First-principles data

When interstitial F in ordered Sb$_2$Se$_{2.625}$S$_{0.375}$ in P$\bar{1}$ is calculated with the study of a defect (r²SCAN+rVV10, against HSE06's band edges), the ΔE$_f$ of the defect at midgap under optimal growth conditions for its formation is 0.37 eV and the midgap interstitial formation energy E$_{form}$ relative to the elemental phase is -2.74 eV.
When interstitial Ni in Al$_2$Ge$_2$O$_7$ in C2/c is calculated with the study of a defect (r²SCAN, against HSE06's band edges), the ΔE$_f$ of the defect at midgap under optimal growth conditions for its formation is 1.33 eV and the midgap interstitial formation energy E$_{form}$ relative to the elemental phase is 1.22 eV.
When In on Ge's site in Ge5As4 in Pnma is calculated with the study of a defect (r²SCAN, against HSE06's band edges), the ΔE$_f$ of the defect at midgap under optimal growth conditions for its formation is 0.91 eV.
We ran the study of a defect (r²SCAN, against HSE06's band edges) on interstitial P in Al$_7$BN$_8$ in Cm and found that its ΔE$_f$ of the defect at midgap under optimal growth conditions for its formation is 4.27 eV and its midgap interstitial formation energy E$_{form}$ relative to the elemental phase is 4.27 eV.